With PET-MAD-S 1.6 (machine-learned potential), we obtain for K<sub>3</sub>InH<sub>2</sub>F<sub>4</sub> (space group #12) a formation energy of -2.11 eV/atom.
With r²SCAN+rVV10, we obtain for the Ca-Pa-Sc-Bi compound Ca<sub>2</sub>PaScBi<sub>4</sub> (space group #10) a formation energy of -0.80 eV/atom.
Calculations on C<sub>28</sub>H<sub>20</sub>Cl<sub>6</sub>FeN<sub>4</sub> (space group #2) with r²SCAN+rVV10 yield a formation energy of -0.02 eV/atom.
With r2SCAN, we obtain for γ-Co<sub>2</sub>Zn<sub>11</sub> a formation energy of -0.07 eV/atom.
With r2SCAN, we obtain for the Fe-Pd-Pt-Cu compound FePdPtCu (space group #119) a formation energy of -0.26 eV/atom.
Calculations on rubidium sodium lithium fluoride (RbNa<sub>2</sub>LiF<sub>4</sub>) (space group #63) with r2SCAN yield a formation energy of -2.96 eV/atom.
Calculations on RbLiH2Br2Cl2 (space group C2) (C2 order with 44% unlike pairs) with vdW-DF-C09 (remark: doubtful: it includes the strain energy of another functional's geometry) yield a formation energy of -1.42 eV/atom.
With r²SCAN+rVV10, we obtain for rubidium beryllium indium iodide (RbBeInI<sub>4</sub>) (space group #11) a formation energy of -0.93 eV/atom.
With PBEsol, we obtain for MgCd2ZnTe4 (space group Pmm2) a formation energy of -0.49 eV/atom.
With r²SCAN+rVV10, we obtain for barium strontium manganese sulfide (BaSrMnS<sub>3</sub>) (space group #62) a formation energy of -2.02 eV/atom.
Calculations on CdHg<sub>4</sub>S<sub>2</sub>Se<sub>3</sub> (space group #44) with PBEsol yield a formation energy of -0.27 eV/atom.
With MACE-MPA-0 (machine-learned potential), we obtain for hafnium phosphide (Hf<sub>4</sub>P) (space group #221) a formation energy of -0.23 eV/atom.
With r2SCAN, we obtain for the Hf-Pd-Cu compound HfPdCu<sub>4</sub> (space group #216) a formation energy of -0.33 eV/atom.
Calculations on B2SbAs (space group Cm) (Cm order with 50% unlike pairs) with PET-MAD-S 1.6 (machine-learned potential) yield a formation energy of 0.16 eV/atom.
With PBEsol, we obtain for hafnium palladium silicide (HfPdSi) (space group #189) a formation energy of -0.98 eV/atom.
With SOGGA11, we obtain for the Co-Cu-In compound Co<sub>4</sub>CuIn<sub>3</sub> (space group #156) a formation energy of 0.31 eV/atom.
With r²SCAN+rVV10, we obtain for C22H28N6O8Zn (space group P-1) a formation energy of -0.36 eV/atom.
With r²SCAN+rVV10, we obtain for indium telluride (In<sub>3</sub>Te) (space group #74) a formation energy of -0.17 eV/atom.
Calculations on rubidium lead plutonium bromide (Rb<sub>2</sub>PbPuBr<sub>8</sub>) (space group #10) with r²SCAN+rVV10 yield a formation energy of -1.54 eV/atom.
With r2SCAN, we obtain for calcium lanthanum oxide (CaLa<sub>2</sub>O<sub>4</sub>) (space group #227) a formation energy of -3.39 eV/atom.
With r2SCAN, we obtain for PdCuGa5 (space group C2/c) a formation energy of -0.12 eV/atom.
Calculations on RbBiGeS<sub>4</sub> (space group #14) with LDA yield a formation energy of -0.68 eV/atom.
With r²SCAN+rVV10, we obtain for the Y-Al-Sn compound Y<sub>3</sub>Al<sub>2</sub>Sn<sub>2</sub> (space group #71) a formation energy of -0.70 eV/atom.
With r2SCAN, we obtain for the Hf-Zn-In compound Hf<sub>3</sub>Zn<sub>2</sub>In (space group #123) a formation energy of -0.20 eV/atom.